We ran r²SCAN on TiTa5Nb2 in I4/mmm and found that its Ta–Nb nearest-neighbor distance is 2.85 angstrom, its Ta–Ta nearest-neighbor distance is 2.85 angstrom and its Ti–Ta nearest-neighbor distance is 2.85 angstrom.
When Sr2Pd4ZnSi3 in P-4m2 is calculated with SevenNet-0 (machine-learned potential), the lowest q = 0 optical phonon frequency ν_opt (minus sign if imaginary) is 44.37 cm-1.
When a random solid solution of Sn0.756Ca0.244Te in Fm-3m is calculated with r²SCAN+rVV10, the ⟨d_NN(Sn–Te)⟩ is 3.18 angstrom and the ⟨d_NN(Ca–Te)⟩ is 3.17 angstrom.
We ran r²SCAN on Au8AgSn2 in C2/m and found that its computed bandgap energy is 0.00 eV.
We ran r²SCAN with HSE06 band edges on N incorporated on the Se sublattice in CdZn4Se5 in R3m (Wyckoff site 3a, x = 0, y = 0, z = 0.64) (remark: further charges may be stable) and found that its number of unpaired spins in charge state 0 is 1 and its number of unpaired spins in charge state -1 is 0.00.
We ran MACE-MPA-0 (machine-learned potential) on Ag2PbSe3 in Cmc21 (remark: without LO-TO splitting) and found that its highest phonon wavenumber at q = 0 (without LO–TO splitting) is 174 cm-1.
We ran r²SCAN on V5Mo4 in I4/mmm and found that its reflectance at a wavelength of 450 nm is 57 %, its reflectance at a wavelength of 550 nm is 61 %, its reflectance at a wavelength of 633 nm is 60 % and its reflectance at a wavelength of 650 nm is 60 %.
We ran r²SCAN on Tm3Fe4Ge4 in Immm and found that its volumetric mass density is 9.01 g/cc.
We ran r²SCAN on LiLa2ThS5 in Cmc21 and found that its ΔH_f is -2.23 eV/atom.
We ran r²SCAN+rVV10 on La5AgTe8 in I-4 and found that its E above hull is 35 meV/atom, its crystal binding energy relative to isolated atoms is 4.83 eV/atom, its volumetric mass density is 6.78 g/cc and its heat of formation with spin-orbit effects included is -1.657 eV/atom.
We ran r²SCAN+U on In2UCl6 in P21/c and found that its valence band edge splitting ΔE_v between spin channels is 0.19 eV and its conduction band edge splitting ΔE_c between spin channels is 0.87 eV.
When Cu(110) [Fm-3m] grown on BaZnF4(010) [Cmc21] is calculated with r²SCAN+rVV10, the minimum interfacial distance is 2.14 angstrom and the interfacial dipole is 0.981 eV.
We ran HSE06 on a random alloy of Mg1.857Mn0.143Si in Fm-3m and found that its computed bandgap energy is 0.44 eV.
We ran r²SCAN on LiYHfS4 in Imma and found that its E above hull is 0.0 meV/atom, its crystal binding energy relative to isolated atoms is 5.40 eV/atom, its volumetric mass density is 4.15 g/cc and its heat of formation with spin-orbit effects included is -1.991 eV/atom.
We ran r²SCAN on SrNiZnGa in R3m and found that its elastic stiffness C11 is 147 GPa, its elastic stiffness C12 is 53.1 GPa, its elastic stiffness C13 is 21.4 GPa, its elastic stiffness C33 is 93.7 GPa, its elastic stiffness C44 is 12.5 GPa and its elastic stiffness C14 is 0.9 GPa.
We ran r²SCAN+rVV10 on BiSe2 in C2/m and found that its elastic stiffness C46 is -5.0 GPa.